Computed values

Q: What does r2SCAN+rVV10 with HSE06 band edges give for WSe2(0001) [P63/mmc] grown on Ge2Sb2Te5(0001) [P-3m1]?
A: The valence band discontinuity ΔEv (positive if higher in the film) is -0.301 eV and the conduction band discontinuity ΔEc (positive if higher in the film) is 0.782 eV.

Task: estimate the DFT (r2SCAN) result for Y3Rh2 [P-3m1].
Answer: average partial charge on yttrium by Bader partitioning 1.49 e and average partial charge on rhodium by Bader partitioning -2.24 e

Task: estimate the r2SCAN with HSE06 band edges result for a Si_Ga center in CuAu-ordered Ga0.5Al0.5N (at the allowed chemical potentials that minimize its formation energy).
Answer: defect formation energy at the valence band maximum (q = +1) -2.53 eV and defect formation energy at the valence band maximum (q = 0) 1.59 eV

Q: What does DFT (r2SCAN) give for NASICON-type CdZr4(PO4)6 (for T = 300 K)?
A: The lattice thermal conductivity at a grain size of 100 nm is 1.2 W m⁻¹ K⁻¹, the phonon thermal diffusivity is 0.72 mm²/s and the isochoric heat capacity Cv is 1.88 MJ/(m³ K).

Task: estimate the r2SCAN+rVV10 result for MgCdSe2 [I-42d].
Answer: B0 52 GPa

Task: estimate the mBJ result for InGaZnO4 [R3m] ((10-10) biaxial strain, ε = +1.5%).
Answer: reciprocal of the direction-averaged inverse hole effective mass 1.798 m0

Task: estimate the DFT (r2SCAN) result for La3Ir2In3 [C2/m].
Answer: color coordinate L* 77, a* (CIELAB colour) 0.00, yellowness (b*) 5 and metric chroma C*ab 5

Q: What does DFT (r2SCAN) give for TiTaRe2Mo2 [Pm] (superlattice period 2 + 2)?
A: The average volume per atom is 16.5 Å³/atom.

Task: estimate the DFT (r2SCAN) result for VMn2Ru3 [P4/mmm].
Answer: plasma frequency 3.52 eV, √⟨v_F²⟩ 4.14 ×10⁵ m/s, electrical resistivity times electron MFP 18.1 ×10⁻¹⁶ Ω m², ħω_p,min 2.29 eV, highest plasma frequency ωp in any direction 3.99 eV and product of resistivity and electron mean free path along the most favourable axis 13.7 ×10⁻¹⁶ Ω m²

Q: What does DFT (r2SCAN) give for GaSnAsO6 [P-31c]?
A: The absolute value of eQV_zz/h at the oxygen nucleus is 7.75 MHz and the max. NQR freq. (O) is 2.12 MHz.

Task: estimate the DFT (r2SCAN) result for the (010) surface of Tb5S7 [C2/m] (ending in Tb5S7 over Tb5S7).
Answer: average surface stress (fxx + fyy)/2 (positive in tension) 0.7 N/m

Q: What does r2SCAN with HSE06 band edges give for Ti vacancy in anatase TiO2 [I41/amd] (in the growth that favours it most) (remark: further charges may be stable)?
A: The defect formation energy at the valence band maximum (q = +4) is 2.44 eV, the defect formation energy at the valence band maximum (q = +3) is 2.85 eV, the defect formation energy at the valence band maximum (q = +2) is 3.89 eV, the defect formation energy at the valence band maximum (q = +1) is 5.07 eV, the defect formation energy at the valence band maximum (q = 0) is 5.91 eV and the defect formation energy at the valence band maximum (q = -1) is 7.82 eV.

Q: What does r2SCAN+rVV10 give for PbSb2O6-type SrSb2O6?
A: The magnetic moment is 0.00 Bohr magnetons per atom.

Task: estimate the DFT (r2SCAN) result for ordered Sn0.125Si0.875 [P-43m].
Answer: highest Gamma-point phonon wavenumber of the calculated cell 486.3 cm-1 and mixing enthalpy (reference states: Si and Sn, both in space group Fd-3m) 80.39 meV atom⁻¹

Q: What does r2SCAN+U+rVV10 give for VSbF2 [C2/m] (remark: has imaginary modes)?
A: The frequency of the most unstable phonon mode is -77 cm-1.

Task: estimate the r2SCAN+SOC result for Cd substituting for Ga in Sc6Ga2N [Fm-3m] (1 in 8).
Answer: mean density of states in a window of roughly ±0.4 eV centred on EF 0.838 states/eV per atom